formula & space group & theory & result \\
\hline
Nb2I7Cl & Cc & r²SCAN+D4 & energy above the convex hull of competing phases 7 meV per atom \\
GdFe₄Ga₂Al₆ & Immm, #71 & DFT-r2SCAN & energy above the convex hull of competing phases 17 meV per atom; density of states at the Fermi level 0.50 per eV per atom \\
antimony trioxide & Pnma, #62 & DFT-r2SCAN & energy above the convex hull of competing phases 14 meV per atom \\
LiTi₃O₅ & Cm, #8 & DFT-r2SCAN & energy above the convex hull of competing phases 21 meV per atom; density of states at the Fermi level 0.26 per eV per atom \\
IrBrF₅ & P-1, #2 & DFT-r2SCAN & energy above the convex hull of competing phases 31 meV per atom \\
Na₅Co₂Al₃O₁₀ & C2/m, #12 & r²SCAN+rVV10 & energy above the convex hull of competing phases 4 meV per atom \\
NaCaScO₃ & C2/m, #12 & DFT-r2SCAN & energy above the convex hull of competing phases 19 meV per atom \\
CoMnFe₂O₆ & R3, #146 & r²SCAN+U & energy above the convex hull of competing phases 16 meV per atom \\
FeOsO4 & P21212 & r²SCAN+U & energy above the convex hull of competing phases -27 meV per atom \\
calcium magnesium metasilicate & P-1, #2 & DFT-r2SCAN & energy above the convex hull of competing phases 34 meV per atom \\
Sr2PtGaGe2 & P3m1 & r²SCAN+rVV10 & energy above the convex hull of competing phases 32 meV per atom; density of states at the Fermi level 0.22 per eV per atom \\
praseodymium aluminate & Pm-3m, #221 & DFT-r2SCAN & energy above the convex hull of competing phases 11 meV per atom \\